Simulation summary

Q: What does LDA+U give for sodium oxide (space group Pn-3m, cubic)?
A: The unit-cell volume (Z = 2) is 117.9 Å³.